DFT results

| Crystal | Space group | Case | Theory | Remark | Result | measured |
|---|---|---|---|---|---|---|
| orthorhombic Pd$_{5}$Y$_{3}$ | Cmcm, #63 | - | r²SCAN | - | single-crystal elastic constant C11 159 GPa; single-crystal elastic constant C12 79.5 GPa; single-crystal elastic constant C13 85.5 GPa; single-crystal elastic constant C22 151 GPa; single-crystal elastic constant C23 86.0 GPa; single-crystal elastic constant C33 154 GPa | - |
| rhombohedral Lu$_{2}$O$_{3}$ | R$\bar{3}$c, #167 | valence-band holes | r2SCAN+SOC | - | maximum PF/τ at 300 K 9.1 ×10¹⁰ W/(m K² s); maximum PF/τ at 600 K 17 ×10¹⁰ W/(m K² s); maximum PF/τ at 900 K 19 ×10¹⁰ W/(m K² s) | - |
| TaRh3 on ZnO(0001) | - | - | r²SCAN | - | areal energy density of the interface 1.09 J/m^2 | - |
| ZnO (10$\bar{1}$0)/CaBi$_{2}$ interface | - | - | r2SCAN with HSE06 band edges | this method failed its lab check | hole barrier height 2.61 eV | - |
| cubic AsGa | - | +2.4% uniaxial strain along [111] | SG4 | - | calculated lowest direct bandgap 0.304 eV | unstrained AsGa (F-43m): band gap 1.43 eV (bulk) |
| monoclinic AgBa$_{8}$O$_{2}$ | C2/c, #15 | - | r2SCAN+rVV10 | - | elastic shear modulus 4.4 GPa; modulus of elasticity 11.6 GPa; Poisson's ratio σ 0.31; D$_{calc}$ 3.67 g/cm³; K 9.8 GPa; A^U 0.38 | - |
| orthorhombic ordered Sn$_{0.25}$Ge$_{0.75}$Te | Pmn2$_{1}$, #31 | $\mathrm{Va_{Te}}$, site 2a at 0 0.75 0.03 | DD-RSH-CAM | further charges may be stable; By its imaginary polar vibration the perfect crystal would distort at 0 K, and these numbers are for the undistorted form | (+2/0) charge transition level below the CBM 0.50 eV | - |
| fcc Cu (110) on a tetragonal XeIF$_{7}$ (112) substrate, lattice match 4 | - | - | r2SCAN+rVV10 | this method failed a lab check: work of separation | ideal work of separation (W$_{sep}$) 2.24 J/m^2 | - |
| monoclinic Na$_{2}$S$_{3}$Zn$_{2}$ | P2$_{1}$/c, #14 | (100)-oriented surface | r2SCAN+rVV10 | - | surface energy γ 0.45 J/m^2 | - |
| a-W$_{58}$Ta$_{5}$B$_{37}$ | - | - | r²SCAN | a learned potential made the glass; this method failed its lab check | total thermal conductivity (T = 100 K) 1.87 W/m-K; total thermal conductivity (T = 150 K) 2.65 W/m-K; total thermal conductivity (T = 200 K) 3.40 W/m-K; total thermal conductivity (T = 250 K) 4.14 W/m-K; total thermal conductivity (T = 400 K) 6.34 W/m-K; total thermal conductivity (T = 500 K) 7.83 W/m-K | - |
| tetragonal CrMo$_{2}$NNi | P4/mmm, #123 | - | TPSS | - | N(E) within ~0.2 eV of E$_{F}$ 1.010 states/eV per atom | - |
| cubic Co$_{3}$In$_{7}$ | Im$\bar{3}$m, #229 | double counting: fixed, bands: pbesol, kelvin: 600 | PBEsol+DMFT at 600 K with a fixed double counting | - | DMFT magnetic-ion character of the band-edge states (lesser of the two edge values, 0 if there is no gap or a broad band defines it) 0.00 % | - |
| triclinic C$_{22}$H$_{34}$MnN$_{6}$O$_{12}$ | P$\bar{1}$, #2 | - | r2SCAN+rVV10 | - | single-crystal elastic constant C11 33.5 GPa; single-crystal elastic constant C12 15.3 GPa; single-crystal elastic constant C13 14.7 GPa; single-crystal elastic constant C22 29.7 GPa; single-crystal elastic constant C23 18.1 GPa; single-crystal elastic constant C33 59.5 GPa | - |
| orthorhombic Cu$_{2}$SeSiTe$_{2}$ | Cmc2$_{1}$, #36 | - | r2SCAN+rVV10 | - | formation energy -0.14 eV per atom | - |
| orthorhombic CaLa$_{2}$P$_{6}$Ru$_{6}$ | Immm, #71 | - | r²SCAN | - | minimum Ru–P interatomic distance 2.30 Å; minimum La–P interatomic distance 3.20 Å; minimum Ca–P interatomic distance 3.25 Å | - |
| orthorhombic Cu$_{2}$SnTe$_{3}$ | Imm2, #44 | -1.6% biaxial strain in the (001) plane | r²SCAN | without LO-TO splitting | highest optical phonon frequency at Γ 189 1/cm | - |
| Ag3PtF7 | Cm | - | r²SCAN | signs depend on the cell's orientation | linear electro-optic coefficient r$_{42}$ 0.81 pm/V; linear electro-optic coefficient r$_{21}$ 0.78 pm/V; linear electro-optic coefficient r$_{11}$ 0.66 pm/V; linear electro-optic coefficient r$_{23}$ -0.35 pm/V | - |
| non-crystalline (Ta$_{2}$O$_{5}$)$_{0.5}$(Nb$_{2}$O$_{5}$)$_{0.3}$(Bi$_{2}$O$_{3}$)$_{0.2}$ | - | - | r2SCAN+rVV10 | a learned potential made the glass | site-averaged Bi Born charge 4.42 e; site-averaged Nb Born charge 5.82 e; site-averaged O Born charge -2.48 e; site-averaged Ta Born charge 6.20 e | - |
| Mg3GaSn2 | C2/c | - | r²SCAN | - | 4s-projected electron count per Ga site in the occupied bands 1.6; Ga 4s-band center vs. E$_{F}$ (occupied states) -5.71 eV; 4p-projected electron count per Ga site in the occupied bands 2.6; Ga 4p-band center vs. E$_{F}$ (occupied states) -2.99 eV; 5s-projected electron count per Sn site in the occupied bands 1.7; Sn 5s-band center vs. E$_{F}$ (occupied states) -7.14 eV | - |
| tetragonal AuMg$_{4}$Zn | I422, #97 | - | r²SCAN | - | colour parameter L* 93; colour parameter a* 1; b* (CIELAB color) 3; C*$_{ab}$ 3 | - |
| monoclinic CN$_{4}$O$_{2}$Rb | C2/c, #15 | - | r²SCAN | - | maximum polar-mode LO frequency ω$_{LO}$ 1470 1/cm | - |
| monoclinic FrMnTe$_{2}$ | C2/c, #15 | - | r2SCAN+rVV10 | - | μ_Mn 3.98 μB; μ_Te -0.10 μB | - |
| Ba4Mg3In | P4/mmm | - | r²SCAN | - | hyperbolic spectral bandwidth Δ(ħω) 0.00 eV; average interband contribution to Im(ε) in the 800–2500 nm range 26 | - |
| CuAlSeS | Cc | - | r²SCAN | - | vibrational frequency with the highest IR intensity 430 1/cm; I$_{IR}$ of the strongest band 359 km/mol; total integrated IR intensity 1186 km/mol; maximum polar-mode LO frequency ω$_{LO}$ 473 1/cm | - |